Simulation summary

Within r2SCAN, Ba3YbRu2O9 [P63/mmc] is found to have a density of 7.16 g/cm³.
Within r2SCAN, amorphous Ni-Hf-N-Co (16 at.% Hf, 10 at.% N and 9 at.% Co, balance Ni) (remark: a learned potential made the glass) is found to have a density of 10.3 g/cm³.
Within r2SCAN, Mn3Sc5Ca [P2_1/m] is found to have a density of 3.46 g/cm³, an energy above competing phases of 70 meV/atom, a cohesive energy of 3.54 eV/atom and a states at Fermi level of 0.74 per eV per atom.
Within r2SCAN, AgNiSc2 [P4/mmm] is found to have a density of 6.01 g/cm³, an energy above competing phases of 2 meV/atom, a cohesive energy of 4.26 eV/atom and a states at Fermi level of 0.72 per eV per atom.
TiScCN [P4/mmm] was studied in r2SCAN, where its density equals 4.59 g/cm³, its energy above competing phases equals 46 meV/atom, its cohesive energy equals 6.81 eV/atom and its states at Fermi level equals 0.10 per eV per atom.
Within PBEsol, Zn2SnCd2Te5 [P1] (Cm site ordering, fraction of unlike pairs = 37%) is found to have a density of 5.740 g/cm³ and a mean distance to the nearest neighbour of 2.711 Å.
In5Mg [P4/mmm] was studied in r2SCAN, where its density equals 6.58 g/cm³.
Within PBEsol, Zn2BaCs2S4 [C2/m] is found to have a density of 4.216 g/cm³, a mean distance to the nearest neighbour of 2.644 Å, a lattice constant a of 16.34 Å, a lattice constant b of 4.137 Å, a lattice constant c of 8.380 Å and a β of the conventional cell of 113.0 °.
Within r2SCAN, AlIn3P3As [Cm] is found to have a density of 4.489 g/cm³, a mean distance to the nearest neighbour of 2.478 Å, a lattice constant a of 13.70 Å, a lattice constant b of 4.130 Å, a lattice constant c of 7.162 Å and a β of the conventional cell of 99.97 °.
Within r2SCAN+rVV10, Na16Li4H2(CH3)(CN2)8(NH2) [P1] is found to have a density of 1.97 g/cm³, an energy above competing phases of 42 meV/atom and a cohesive energy of 4.15 eV/atom.
amorphous Sn-Ge-Ga-O (cation ratio Sn:Ge:Ga = 54:30:16) was studied in r2SCAN+rVV10 (remark: a learned potential made the glass), where its density equals 5.771 g/cm³, its Young's modulus equals 95.198 GPa, its mean coordination of the cations equals 5.233, its mean bond length equals 1.974 Å and its formation energy equals -1.750 eV/atom.
InAg3Sr2 [Cm] was studied in r2SCAN+rVV10, where its density equals 6.53 g/cm³, its energy above competing phases equals 31 meV/atom, its cohesive energy equals 3.00 eV/atom and its states at Fermi level equals 0.61 per eV per atom.